Simulation summary

r2SCAN run on SrCaPd2Ga4 in Amm2 finished: absolute value of eQV_zz/h at the calcium nucleus = 2.61 MHz, highest Ca NQR frequency = 0.506 MHz
r2SCAN run on Sc₂TiNiIr₂Al₃ in Amm2, No. 38 finished: absolute value of eQV_zz/h at the titanium nucleus = 22.6 MHz, highest Ti NQR frequency = 4.80 MHz, principal component of the electric field gradient at the nickel site = 4.14 ×10²¹ V/m², (Vxx − Vyy)/Vzz at the Ni site = 0.13, absolute value of eQV_zz/h at the nickel nucleus = 16.2 MHz, highest Ni NQR frequency = 8.14 MHz
r2SCAN run on SrPd₄SbAs₂ in P4/mmm, No. 123 finished: absolute value of eQV_zz/h at the antimony nucleus = 94.9 MHz, highest Sb NQR frequency = 28.5 MHz, principal component of the electric field gradient at the arsenic site = 14.2 ×10²¹ V/m², (Vxx − Vyy)/Vzz at the As site = 0.00, absolute value of eQV_zz/h at the arsenic nucleus = 107 MHz, highest As NQR frequency = 53.5 MHz
r²SCAN+rVV10 run on RbSbBr₆ in C2/c, No. 15 finished: absolute value of eQV_zz/h at the antimony nucleus = 24.8 MHz, highest Sb NQR frequency = 7.27 MHz
r²SCAN+rVV10 run on Cs₄CuAuAs₂ in C2/m, No. 12 finished: absolute value of eQV_zz/h at the copper nucleus = 48.3 MHz, highest Cu NQR frequency = 24.2 MHz, principal component of the electric field gradient at the arsenic site = 8.92 ×10²¹ V/m², (Vxx − Vyy)/Vzz at the As site = 0.35, absolute value of eQV_zz/h at the arsenic nucleus = 67.1 MHz, highest As NQR frequency = 34.2 MHz
r2SCAN run on ordered Na₀.₅Li₀.₅ZnH₃ in C2/c, No. 15 finished: absolute value of eQV_zz/h at the lithium nucleus = 0.169 MHz, highest Li NQR frequency = 0.085 MHz, principal component of the electric field gradient at the zinc site = -6.81 ×10²¹ V/m², (Vxx − Vyy)/Vzz at the Zn site = 0.43, absolute value of eQV_zz/h at the zinc nucleus = 20.1 MHz, highest Zn NQR frequency = 5.83 MHz
r2SCAN run on YAgZnGa₂ in I4̄m2, No. 119 finished: absolute value of eQV_zz/h at the zinc nucleus = 3.92 MHz, highest Zn NQR frequency = 1.18 MHz, principal component of the electric field gradient at the gallium site = 0.92 ×10²¹ V/m², (Vxx − Vyy)/Vzz at the Ga site = 0.23, absolute value of eQV_zz/h at the gallium nucleus = 3.81 MHz, highest Ga NQR frequency = 1.92 MHz
r²SCAN+rVV10 run on C20H12CuN2O4 in C2/c finished: absolute value of eQV_zz/h at the copper nucleus = 25.3 MHz, highest Cu NQR frequency = 12.8 MHz
r2SCAN run on EuCr₂As₂ in I4/mmm, No. 139 finished: absolute value of eQV_zz/h at the chromium nucleus = 7.84 MHz, highest Cr NQR frequency = 3.96 MHz, principal component of the electric field gradient at the arsenic site = 8.36 ×10²¹ V/m², (Vxx − Vyy)/Vzz at the As site = 0.28, absolute value of eQV_zz/h at the arsenic nucleus = 62.8 MHz, highest As NQR frequency = 31.8 MHz
r2SCAN run on Zr₂MnIr₃ in R3̄m, No. 166 finished: absolute value of eQV_zz/h at the manganese nucleus = 34.0 MHz, highest Mn NQR frequency = 10.2 MHz
r²SCAN+rVV10 run on Rb₂TiSe₃ in Cmcm, No. 63 finished: absolute value of eQV_zz/h at the titanium nucleus = 7.71 MHz, highest Ti NQR frequency = 1.61 MHz
r²SCAN+rVV10 run on NaLi₂VSe₄ in I4̄2m, No. 121 finished: absolute value of eQV_zz/h at the lithium nucleus = 0.070 MHz, highest Li NQR frequency = 0.035 MHz, principal component of the electric field gradient at the vanadium site = 0.10 ×10²¹ V/m², (Vxx − Vyy)/Vzz at the V site = 0.00, absolute value of eQV_zz/h at the vanadium nucleus = 0.125 MHz, highest V NQR frequency = 0.027 MHz
r2SCAN run on NiCu2Zn6 in P-3m1 finished: absolute value of eQV_zz/h at the copper nucleus = 0.367 MHz, highest Cu NQR frequency = 0.183 MHz
r²SCAN+rVV10 run on Cs₃Zn(NO₃)I₄ in Pnma, No. 62 finished: absolute value of eQV_zz/h at the nitrogen nucleus = 0.079 MHz, highest N NQR frequency = 0.062 MHz
r2SCAN run on Co₂NiIrAl₄ in R3̄m, No. 166 finished: absolute value of eQV_zz/h at the nickel nucleus = 6.19 MHz, highest Ni NQR frequency = 3.19 MHz
r2SCAN run on LaMgRh in Pnma, No. 62 finished: absolute value of eQV_zz/h at the magnesium nucleus = 1.87 MHz, highest Mg NQR frequency = 0.535 MHz, principal component of the electric field gradient at the rhodium site = -8.88 ×10²¹ V/m², (Vxx − Vyy)/Vzz at the Rh site = 0.19